First-principles data

Formula, Space group, Method, Absorption of a small sphere in water (400 to 700 nm) [μm²/μm³], Absorption of a small sphere in water (700 to 1350 nm) [μm²/μm³]
Sr4In2N, #141, r²SCAN, 20, 4.6
CaPt3Ga2, #191, r²SCAN, 22, 4.1
MgPd2Ga2, #15, r²SCAN, 19, 4.7
ZrNiIn5, P4/mmm, r²SCAN, 12, 5.2
CoCrS2, P-4m2, r²SCAN+rVV10, 12, 4.6
CaRhIrSn2, P4/nmm, r²SCAN, 25, 5.0
YAu4Si2, #65, r²SCAN, 18, 5.8
Mg7Pd2Ga2, #12, r²SCAN, 12, 3.4
Ta4Mo3Cr, #123, r²SCAN, 12, 4.9
Y4Mg3Al, #166, r²SCAN, 17, 5.9
Ca2Mg17, #166, r²SCAN, 8.9, 2.3
GaRh5S8, F-43m, r²SCAN, 14, 3.5
CaPt2Si, #180, r²SCAN, 17, 7.0
Mg4In7Ga, #2, r²SCAN, 3.9, 1.2
Ni8PtSi4B2, #121, r²SCAN, 15, 5.3
CaCu9Al4, I4/mcm, r²SCAN, 23, 2.8
MnNi9Ga2, #123, r²SCAN, 15, 3.9
Sr3Zn4Ga4, Immm, r²SCAN, 23, 7.3
La4MgAg, P4/mmm, r²SCAN, 20, 4.7
Eu2Ir2O7, #227, r²SCAN, 1.3, 25
YMgZr2, P4mm, r²SCAN, 18, 4.6
YZrRh, #62, r²SCAN, 14, 6.5
TiTa3W4, #71, r²SCAN, 12, 5.3
YAg5Ga7, Imm2, r²SCAN, 12, 2.8
K2CdTl3, #8, r²SCAN, 16, 7.0
SrPtBi2, #65, r²SCAN+rVV10, 19, 5.4
MgPt2, I41/amd, r²SCAN, 16, 3.6
Ba3Ru4Ga4, #217, r²SCAN, 20, 5.1
BaCu5ZnP2, P4/mmm, r²SCAN, 18, 8.9
Mg3Rh3Ga, #65, r²SCAN, 21, 7.5
PdAu6, #123, r²SCAN, 21, 5.7
Ru5Al4Ge, P4/mmm, r²SCAN, 21, 8.0